{"compound": "SrPbTi2O6", "space_group": "P4/mmm", "method": "optB88-vdW", "unit cell volume [Å³]": 123.5, "number of formula units Z": 1, "volume per atom [Å³]": 12.35}